When orthorhombic GdYCuO4 (gadolinium yttrium copper oxide) (Cmcm) is calculated with MACE-MPA-0 (machine-learned potential), the elastic Debye temperature is 420.2 K.
We ran r²SCAN+rVV10 on C27H34N6RuSi3 (R3) and found that its computed least direct gap is 2.80 eV.
When CaNb2O4 (Pbcm) is calculated with r²SCANh (remark: without LO-TO splitting), the highest zone-center phonon frequency is 724 cm-1.
We ran r2SCAN on monoclinic ordered Mg0.5Zn1.5Pd (C2/m) and found that its interband ε2 (0.5 eV) is 136, its interband ε2 (0.75 eV) is 76, its interband ε2 (1 eV) is 34, its interband ε2 (1.25 eV) is 19, its interband ε2 (1.5 eV) is 15 and its interband ε2 (2 eV) is 11.
We ran r2SCAN on a neutral vacancy on the N sublattice in cubic Ti7TaN8 (titanium tantalum nitride) (Fm-3m) (Wyckoff 24e, x = 0.25, y = 0, z = 0, nitrogen-rich growth conditions) and found that its formation energy is 2.83 eV.
We ran r2SCAN on La4ThN4 (R-3m) (remark: the magnetic order is undecided) and found that its largest atomic moment is 0.07 μB, its magnetisation is 0.06 T and its size of the spin polarisation at Fermi level is 5 %.
When a cubic SrTiO3(110)/rhombohedral AlF3(10-14) junction is calculated with r²SCAN+rVV10 with HSE06 band edges, the valence offset (film less substrate) is 3.36 eV and the conduction offset (film less substrate) is -4.05 eV.
When orthorhombic ErNiSi3 (erbium nickel silicide) (Cmmm) is calculated with r2SCAN, the elastic constant (C11) is 255 GPa, the elastic constant (C12) is 80.9 GPa, the elastic constant (C13) is 55.3 GPa, the elastic constant (C22) is 326 GPa, the elastic constant (C23) is 65.6 GPa and the elastic constant (C33) is 226 GPa.